DFT results

DFT (r2SCAN) gives orthorhombic tantalum niobium carbide Ta3NbC4 (Cmmm) a nearest neighbours (Ta–C) of 2.22 Å and a nearest neighbours (Nb–C) of 2.25 Å. r²SCAN+rVV10 gives rhombohedral gadolinium ruthenium iodide Gd7RuI12 (R-3) a nearest neighbours (Gd–Ru) of 2.71 Å and a nearest neighbours (Gd–I) of 3.11 Å. DFT (r2SCAN) predicts that tetragonal yttrium zirconium nitride YZrN2 (P4/mmm) has a nearest neighbours (Y–N) of 2.36 Å and a nearest neighbours (Zr–N) of 2.36 Å. DFT (r2SCAN) predicts that hexagonal intermetallic Pr8CoGa3 (P6_3mc) has a nearest neighbours (Pr–Co) of 2.77 Å and a nearest neighbours (Pr–Ga) of 3.07 Å.